Calculated properties

C16H11CdIN2O (P-1) / r2SCAN+rVV10 / ratio of bulk to shear moduli (K/G): 1.97 / v_l: 2.77 km s⁻¹ / transverse sound velocity: 1.52 km s⁻¹ / Debye velocity: 1.70 km s⁻¹ / Debye temperature (Θ_D): 224 K / amorphous limit of the lattice thermal conductivity: 0.64 W/mK
N4Na2O8Pd (Pna2_1) / r²SCAN / ratio of bulk to shear moduli (K/G): 2.16 / v_l: 3.86 km s⁻¹ / transverse sound velocity: 2.06 km s⁻¹ / Debye velocity: 2.30 km s⁻¹ / Debye temperature (Θ_D): 291 K / amorphous limit of the lattice thermal conductivity: 0.80 W/mK
Ag4LaY3 (P4/mmm) / r²SCAN (remark: metallic, and in good metals electrons carry most of the heat) / ratio of bulk to shear moduli (K/G): 2.68 / v_l: 3.79 km s⁻¹ / transverse sound velocity: 1.89 km s⁻¹ / Debye velocity: 2.12 km s⁻¹ / Debye temperature (Θ_D): 217 K / amorphous limit of the lattice thermal conductivity: 0.50 W/mK
Al4AuGa3Sr2 (P-4m2) / r²SCAN (remark: metallic, and in good metals electrons carry most of the heat) / ratio of bulk to shear moduli (K/G): 1.84 / v_l: 4.55 km s⁻¹ / transverse sound velocity: 2.55 km s⁻¹ / Debye velocity: 2.84 km s⁻¹ / Debye temperature (Θ_D): 306 K / amorphous limit of the lattice thermal conductivity: 0.70 W/mK
CaAlSi2 (P-3m1) / r²SCAN (remark: metallic, and in good metals electrons carry most of the heat) / ratio of bulk to shear moduli (K/G): 1.59 / v_l: 6.93 km s⁻¹ / transverse sound velocity: 4.05 km s⁻¹ / Debye velocity: 4.49 km s⁻¹ / Debye temperature (Θ_D): 484 K / amorphous limit of the lattice thermal conductivity: 1.1 W/mK
Rh4VZn3 (R-3m) / r²SCAN (remark: metallic, and in good metals electrons carry most of the heat) / ratio of bulk to shear moduli (K/G): 2.56 / v_l: 5.60 km s⁻¹ / transverse sound velocity: 2.84 km s⁻¹ / Debye velocity: 3.18 km s⁻¹ / Debye temperature (Θ_D): 400 K / amorphous limit of the lattice thermal conductivity: 1.1 W/mK
C5MgSc8 (C2/m) / r²SCAN (remark: metallic, and in good metals electrons carry most of the heat) / ratio of bulk to shear moduli (K/G): 1.72 / v_l: 7.15 km s⁻¹ / transverse sound velocity: 4.09 km s⁻¹ / Debye velocity: 4.55 km s⁻¹ / Debye temperature (Θ_D): 528 K / amorphous limit of the lattice thermal conductivity: 1.3 W/mK
Tl2Nb6VCl18 (R-3) / r2SCAN+U / ratio of bulk to shear moduli (K/G): 1.69 / v_l: 3.62 km s⁻¹ / transverse sound velocity: 2.08 km s⁻¹ / Debye velocity: 2.31 km s⁻¹ / Debye temperature (Θ_D): 242 K / amorphous limit of the lattice thermal conductivity: 0.54 W/mK